| compound | space group | theory | thermal pressure coefficient along the a axis at 300 K [MPa/K] | temperature derivative of thermal pressure in the b direction at 300 K [MPa/K] | ∂P_c/∂T at constant strain at 300 K [MPa/K] |
|---|---|---|---|---|---|
| Ta4N5 | I4/m | r2SCAN meta-GGA | 5.2 | 5.2 | 4.3 |